DFT results

PdTe2 (space group Fd-3m) by DFT-r2SCAN → total spin moment 0.00 μB per formula unit